First-principles data

Task: estimate the r²SCAN+rVV10 with HSE06 band edges result for Br incorporated on the Se sublattice (Br_Se) in cubic VTl3Se4 (I-43m, cubic).
Answer: unpaired electrons (charge +1) 0.00 and unpaired electrons (charge 0) 1

Task: estimate the r²SCAN with HSE06 band edges result for a Zn-on-Al antisite (Zn_Al) in Al2ZnO4 spinel (remark: further charges may be stable).
Answer: unpaired electrons (charge 0) 1 and unpaired electrons (charge -1) 0.00

Q: What does r²SCAN with HSE06 band edges give for a H interstitial (H_i) in monoclinic PdNa2P2O7 (C2/c, monoclinic)?
A: The unpaired electrons (charge +1) is 0.00 and the unpaired electrons (charge 0) is 1.

Task: estimate the r²SCAN with HSE06 band edges result for Cl incorporated on the O sublattice (Cl_O) in orthorhombic Mo3Al2O12 (crystallographic site 8d, x/a = 0.17, y/b = 0.14, z/c = 0.19) (remark: further charges may be stable).
Answer: unpaired electrons (charge +1) 0.00 and unpaired electrons (charge 0) 1